| Compound | Symmetry | System | experimental value | Method | Remark | Result |
|---|---|---|---|---|---|---|
| CaGa2Se4 | I422 | - | - | DFT (LDA) | - | frequency of the lowest Γ-point optical mode (negative values denote imaginary frequencies) 65.22 cm^-1 |
| VPd2Ag | P4/mmm | - | - | mBEEF | - | electronic density of states near the Fermi level (within about 0.2 eV) 0.856 states/eV per atom; avg. Fermi velocity v_F 3.862 10⁵ m/s |
| SrVF6 | P-1 | (1-10) surface, ending in F over F and F | - | r2SCAN+U | - | surface energy γ 0.2 J m⁻² |
| CaAl2O(BO3)2 | R-3c | - | - | DFT-r2SCAN | - | root-mean-square displacement of Ca along one axis at 0 K 0.049 angstrom; root-mean-square displacement of Al along one axis at 0 K 0.045 angstrom; root-mean-square displacement of B along one axis at 0 K 0.053 angstrom; root-mean-square displacement of O along one axis at 0 K 0.061 angstrom |
| Sr2ZnAsN | P21/m | at 300 K | - | DFT-r2SCAN | - | median heat-carrier speed in the most thermally conductive direction 1.7 km s⁻¹; median phonon scattering time for heat-carrying modes in the direction of best heat conduction 8.6 ps |
| stannite-type Cu2ZnSnSe4 | - | - | Cu2ZnSnSe4 (I-4): formation enthalpy = -391.91 kJ/mol (298 K, calorimetry from elements) | AM05 | doubtful: it includes the strain energy of another functional's geometry | formation enthalpy -0.4 eV/atom |
| 1T-TaS2 | - | +2.4% biaxial strain in the (0001) plane, other dimensions held | - | r2SCAN+D3(BJ) | - | frequency of the lowest Γ-point optical mode (negative values denote imaginary frequencies) 199.6 cm^-1 |
| AgBi3O6 | P2/m | - | - | DFT-r2SCAN | - | stiffness coefficient c46 -1.6 GPa |